Calculated properties

Task: estimate the PET-MAD-S 1.6 (machine-learned potential) result for Ba$_{2}$LiCuAs$_{2}$ (Amm2) (2 + 2 superlattice).
Answer: formation enthalpy -0.95 eV/atom